Compound, Symmetry, Functional, Result
Np6KO18, P1, r²SCAN+U, ΔHf -2.88 eV/atom
Au2Ni2Y5, Cmce, r2SCAN, avg. Bader vol. (Y) 17.0 Å³; avg. Bader vol. (Ni) 26.6 Å³; avg. Bader vol. (Au) 35.4 Å³